1. Ga₄CdSb₄Se (space group R3m, rhombohedral): DFT-r2SCAN conventional cell volume (hexagonal axes) 865.8 Å³, number of atoms in the cell 30
2. Co₄Y₅C₈Cl₂ (space group Amm2, orthorhombic): DFT-PBE cell volume (38 atoms) 587.5 Å³